DFT results

Task: estimate the MACE-MPA-0 (machine-learned potential) result for CoNiSi4 (R-3m).
Answer: unit-cell volume (hexagonal axes) 236.5 Å³ and number of formula units Z 3

Q: What does r2SCAN+rVV10 give for Co2B2O3Se3 (P-3c1)?
A: The unit cell volume is 312.6 Å³ and the number of atoms in the cell is 20.

Task: estimate the r2SCAN+rVV10 result for Eu2PO3N (P-1).
Answer: conventional cell volume (14 atoms) 192.4 Å³

Q: What does HSE06 give for CrGaO4 (Cmcm)?
A: The unit-cell volume (24 atoms) is 268.8 Å³ and the volume per atom is 11.20 Å³.

Task: estimate the r2SCAN+rVV10 result for LiAl2PN4 (Pmn21).
Answer: unit-cell volume (16 atoms) 157.4 Å³

Q: What does r²SCAN give for Na4Ag2BiP (Amm2)?
A: The unit-cell volume is 391.5 Å³ and the number of atoms in the cell is 16.

Q: What does TPSSh give for AlAuS2 (I-42d)?
A: The volume of the unit cell is 336.3 Å³ and the number of formula units Z is 4.

Task: estimate the MACE-MPA-0 (machine-learned potential) result for TiNbP2 (R3m).
Answer: unit cell volume (hexagonal axes) 184.4 Å³ and number of atoms in the cell 12

Q: What does PBE give for Ga4Te5S (P1)?
A: The unit cell volume is 316.6 Å³ and the number of formula units Z is 1.

Q: What does r²SCAN give for AuPdLaCa (Amm2)?
A: The cell volume V is 203.8 Å³ and the number of formula units Z is 2.

Task: estimate the LDA result for GaAuPdPt (P4mm).
Answer: unit cell volume (Z = 1) 58.95 Å³ and volume per atom 14.74 Å³

Task: estimate the rev-vdW-DF2 result for PtPd2Cd (P4/mmm).
Answer: cell volume V 64.94 Å³ and number of formula units Z 1

Q: What does HSE06 give for SnGaCuSeS3 (Pc)?
A: The volume of the conventional unit cell (14 atoms) is 329.4 Å³ and the volume per atom is 23.53 Å³.

Q: What does PBEsol give for ordered Ba0.5Sr0.5Ag2 (Immm)?
A: The unit-cell volume (12 atoms) is 323.2 Å³.

Q: What does r²SCAN give for Sr2Ba3Ge3 (Fmm2)?
A: The conventional cell volume (Z = 8) is 2314 Å³.

Task: estimate the r²SCAN result for TeO3 (Fd-3m).
Answer: unit cell volume (Z = 16) 1007 Å³

Task: estimate the PBEsol result for MoLiNa2F6 (Fm-3m).
Answer: unit cell volume (Z = 4) 505.8 Å³ and volume per atom 12.65 Å³

Task: estimate the SCAN+rVV10 result for BS (R3m).
Answer: cell volume V (hexagonal axes) 164.2 Å³ and number of formula units Z 6

Task: estimate the HSE06 result for MnNiY (Pmma).
Answer: unit-cell volume 104.7 Å³ and number of atoms in the cell 6

Q: What does r2SCAN+rVV10 give for ordered Cs0.5Rb0.5Br (R-3m)?
A: The cell volume (hexagonal axes, 12 atoms) is 521.6 Å³ and the volume per atom is 43.47 Å³.

Q: What does MS0 give for Sc5P4As (Immm)?
A: The unit cell volume is 388.3 Å³ and the number of formula units Z is 2.

Task: estimate the SevenNet-l3i5 (machine-learned potential) result for Zn3Rh2Y (P6/mmm).
Answer: unit cell volume (6 atoms) 103.5 Å³

Task: estimate the OFR2 result for GaPtTiSc (P4mm).
Answer: unit cell volume 65.49 Å³ and number of formula units Z 1

Q: What does PBEsol give for Sc2Ge2Se7 (C2/m)?
A: The cell volume V (Z = 2) is 581.7 Å³.